1. triclinic AuPS$_{4}$ (space group P-1), free holes: r2SCAN with spin–orbit coupling (remark: The undoped crystal's own electrons and holes change the coefficient by 10 μV/K or more up to 10¹⁸ per cm³ at 900 K, and the second set's often at heavier doping and lower temperature too. Those values hang on the gap, and on giving electrons and holes the same relaxation time. r2SCAN usually makes a gap too narrow. HSE06 gives these bands a gap of 1.90 eV) Seebeck coefficient at 900 K and a carrier concentration of 1e+18 cm⁻³ 634 μV/K, Seebeck coefficient at 900 K and a carrier concentration of 1e+19 cm⁻³ 478 μV/K, Seebeck coefficient at 900 K and a carrier concentration of 1e+20 cm⁻³ 284 μV/K, Seebeck coefficient at 900 K and a carrier concentration of 1e+21 cm⁻³ 105 μV/K